Formula, Space group, System, Method, Result
Sn2(SO4)3, P-1, "point defect F(O), 2i position, fractional coordinates 0.32, 0.39, 0.86", r2SCAN+rVV10 with HSE06 band edges, ε(-/+) − Ev 2.24 eV; Ec − ε(-/+) 2.38 eV
K2AgNpCl8, P2/m, -, r2SCAN+rVV10, hole mass along the b-axis 5.2 mₑ; m* of holes at 19° from the a-axis 15 mₑ; hole effective mass at 19° from the normal to the ab plane 22 mₑ